Simulation summary

We ran r2SCAN on Ni₅Hf [Cmmm] and found that its unit-cell volume is 143.2 Å³ and its number of formula units Z is 2.
We ran PBEsol on SrCa3Sn2O8 [Pm] and found that its cell volume V is 186.9 Å³ and its number of formula units Z is 1.
When ScNaSi₂O₆ pyroxene is calculated with HSE06, the volume of the unit cell is 458.8 Å³ and the number of atoms in the cell is 40.
When GaTlSeTe [P4mm] is calculated with LDA, the cell volume V (4 atoms) is 100.8 Å³ and the volume per atom is 25.20 Å³.
We ran r²SCAN+rVV10 on BiLuBa₂O₆ [Fm-3m] and found that its unit cell volume is 614.4 Å³, its number of atoms in the cell is 40 and its volume per atom is 15.36 Å³.
When Ruddlesden-Popper ZrBa₂S₄ is calculated with r²SCAN+rVV10, the volume of the unit cell is 387.7 Å³, the number of formula units Z is 2 and the volume per atom is 27.69 Å³.
We ran PBEsol on ZnSiO₃ [Pm-3m] and found that its cell volume V is 43.08 Å³ and its number of formula units Z is 1.
When HgTe [F-43m] is calculated with PW91, the cell volume is 292.7 Å³ and the number of formula units Z is 4.
When SnLa₃N₂ [I4/mmm] is calculated with PBEsol, the conventional cell volume (Z = 2) is 285.3 Å³.
We ran r²SCAN0 on monoclinic MnCuO₂ and found that its cell volume V is 91.12 Å³ and its number of formula units Z is 2.
We ran r²SCANh on TaSbO₄ [Pnna] and found that its volume of the unit cell (Z = 4) is 326.2 Å³.
When Ga₄KRb₃H₄ [Pm] is calculated with r2SCAN, the volume of the conventional unit cell is 282.3 Å³ and the number of formula units Z is 1.
We ran MACE-MPA-0 (machine-learned potential) on Al₁₂Cr [Im-3] and found that its conventional cell volume is 417.5 Å³ and its number of formula units Z is 2.
When HfZnLaAs₃ [P2₁/m] is calculated with HSE06, the conventional cell volume (Z = 2) is 275.4 Å³.
We ran r²SCAN+D3(BJ) on Si2H4O2SSe [Pc] and found that its unit-cell volume is 281.1 Å³ and its number of atoms in the cell is 20.
We ran r2SCAN on Ga₃RhY₃Ge₂ [P-62m] and found that its volume of the unit cell is 175.7 Å³ and its number of formula units Z is 1.
We ran LDA on Bi₂TeI [R-3m] and found that its volume of the conventional unit cell (hexagonal axes, 24 atoms) is 857.5 Å³.
We ran r2SCAN on Er2Ir2In [P4/mbm] and found that its unit-cell volume (Z = 2) is 207.2 Å³.
When Cu₃Pt₂Mo₃ [R32] is calculated with HSE06, the cell volume (hexagonal axes) is 345.7 Å³, the number of atoms in the cell is 24 and the volume per atom is 14.40 Å³.
We ran r²SCAN+SOC on Nb3V2W3 [Cmmm] and found that its cell volume (Z = 2) is 256.4 Å³.
We ran PET-OMat-S (machine-learned potential) on Ga3Bi [P63/mmc] and found that its unit cell volume is 188.6 Å³ and its number of atoms in the cell is 8.
When tetragonal Ru₂Si₃ is calculated with r2SCAN, the cell volume V is 275.2 Å³, the number of atoms in the cell is 20 and the volume per atom is 13.76 Å³.
We ran r2SCAN on Zn₂Hg₂CdO₅ [R3m] and found that its volume of the conventional unit cell (hexagonal axes, 30 atoms) is 439.9 Å³.
When Sc5AgSe8 [F-43m] is calculated with B1WC, the cell volume V is 1376 Å³ and the number of formula units Z is 4.
When GaCuPd₂ [I4/mmm] is calculated with PBEsol, the volume of the conventional unit cell is 107.8 Å³ and the number of atoms in the cell is 8.
We ran optB88-vdW on HfRu2B2 [I4/mmm] and found that its cell volume V (10 atoms) is 121.6 Å³ and its volume per atom is 12.16 Å³.
We ran MACE-MPA-0 (machine-learned potential) on UAs2 [Pnma] and found that its unit cell volume (12 atoms) is 258.3 Å³.
When Y₂SrTe₄ [P2/m] is calculated with WC, the unit-cell volume (7 atoms) is 245.9 Å³.
We ran MACE-MPA-0 (machine-learned potential) on ZrSi₂N₄ [I-42d] and found that its unit cell volume is 302.4 Å³ and its number of formula units Z is 4.
When ZnBa₂B₆O₁₂ [P-1] is calculated with r2SCAN, the volume of the conventional unit cell (Z = 2) is 519.1 Å³ and the volume per atom is 12.36 Å³.
We ran r2SCAN on Ru₂Cr [C2/m] and found that its volume of the conventional unit cell (12 atoms) is 154.9 Å³.
We ran r²SCAN+D3(BJ)-ATM on Sn₃Sr₂O₈ [C2/m] and found that its conventional cell volume is 385.6 Å³, its number of atoms in the cell is 26 and its volume per atom is 14.83 Å³.